Computed values

Crystal & Space group & Method & Result \\
\hline
CaMn₃P₂ & C2/m, no. 12 & DFT (r2SCAN) & cell volume V 422.6 Å³; number of atoms in the cell 24 \\
HgCd₅S₂Te₄ & P3m1, no. 156 & PET-MAD-S 1.6 (machine-learned potential) & cell volume V 381.6 Å³; number of atoms in the cell 12 \\
Bi2Ti2O7 & Ima2 & DFT (r2SCAN) & unit-cell volume (Z = 4) 572.9 Å³ \\
L12 TiRh₃ & - & BLYP & unit-cell volume 59.75 Å³; number of formula units Z 1; volume per atom 14.94 Å³ \\
CdSiNSb & P3m1, no. 156 & PET-OMAD-S+D3(BJ) (machine-learned potential) & unit cell volume (Z = 1) 80.16 Å³ \\
Ag₃CdIn₄ & R-3m, no. 166 & r2SCAN+rVV10 & unit cell volume (hexagonal axes, 24 atoms) 504.7 Å³ \\
MgYRu & Cmcm, no. 63 & DFT (PBEsol) & volume of the conventional unit cell 470.0 Å³; number of formula units Z 8 \\
Mg₂ZnSn₂ & P2/c, no. 13 & PET-OMAD-S (machine-learned potential) & volume of the conventional unit cell 231.6 Å³; number of atoms in the cell 10 \\